Computed values

| crystal | symmetry | case | expt. | theory | result |
|---|---|---|---|---|---|
| NbVO4 | Pmn21 | under uniaxial strain of +0.75% in the [010] direction | - | r2SCAN+rVV10 | net magnetization 0.33 μB/atom |
| ThPdGe | P63mc | - | - | DFT (r2SCAN) | density ρ 10.47 g/cc; cohesive energy 5.64 eV atom⁻¹; Fermi-level density of states 0.14 per eV per atom |
| Mg4Ni2TiO8 | I4/mmm | - | - | r2SCAN+U | largest altermagnetic splitting between spin-up and spin-down bands 0.34 eV; average AM spin splitting 0.050 eV; stabilization energy of the best altermagnetic state over the best non-altermagnetic state 32.5 meV per magnetic atom |
| Tl2S3 | Cmc21 | - | - | r2SCAN+rVV10 | net magnetization 0.00 μB/atom |
| MgZnSe2 | R-3m | under uniaxial strain of -1.2% in the [0001] direction | - | DFT (PBEsol) | second-order elastic constant C33 134.5 GPa; second-order elastic constant C44 34.57 GPa; strain energy 1.039 meV/atom; uniaxial normal stress (compression negative) -1.363 GPa; Poisson's ratio (Hill) 0.299; polycrystalline longitudinal sound velocity 4.755 km/s |
| ScMg2 | Cmmm | - | - | DFT (r2SCAN) | V/N 23.0 Å³/atom |
| VMnAs2 | P-3m1 | - | - | r2SCAN+rVV10 | density ρ 6.48 g/cc; ΔE vs. competing phases 24 meV/atom; cohesive energy 4.17 eV atom⁻¹; Fermi-level density of states 0.33 per eV per atom |
| EuNbVB6 | P6mm | - | - | DFT (r2SCAN) | density ρ 6.85 g/cc; ΔE vs. competing phases 49 meV/atom; cohesive energy 6.24 eV atom⁻¹; Fermi-level density of states 0.30 per eV per atom |
| KInS2 | I4/mcm | - | - | HSE06+D3 | theoretical minimum direct energy gap 3.41 eV; density ρ 3.80 g/cc; ΔE vs. competing phases -57 meV/atom |
| AgCo2Ge | Fm-3m | on the lattice of LiCo2Ge | - | SCAN | N(E) within ~0.2 eV of E_F 0.800 states/eV per atom; avg. Fermi velocity v_F 4.004 10⁵ m/s; spin polarisation in the vicinity of the Fermi level -49.96 %; maximum atom-resolved spin moment 0.873 Bohr magnetons |
| Mg3ScB8 | P6/mmm | - | - | DFT (PBEsol) | Debye temperature from elastic wave velocities 1078 K |
| La3Co4Ge4 | I4/mmm | u: 8.5, double counting: fixed, kelvin: 600 | - | PBEsol+DMFT at 600 K with U = 8.5 eV and a fixed double counting | percentage of magnetic-ion-derived states at the poorer edge of the DMFT gap E_g, reported as 0 if E_g is zero or set by a wide band 0.0 % |
| Sr5Au4Te3 | P-3m1 | - | - | r2SCAN+rVV10, for the best-conducting or the mean polarisation | energy ħω_pl of the lowest plasma resonance (highest-conductivity or mean polarisation) 1.22 eV |
| Ti5SiAs2 | Cmcm | - | - | DFT (r2SCAN) | heat of formation -0.92 eV atom⁻¹ |
| TiO2 | Fd-3m | (001)-plane biaxial strain: +0.75% | unstrained TiO2 (phase not stated): static permittivity 90 (ceramic, typical value, at 60 Hz) | DFT (LDA) | low-frequency dielectric constant 6.9 |
| CuGa2O4 | Cmmm | - | - | DFT (r2SCAN) | V/N 9.8 Å³/atom |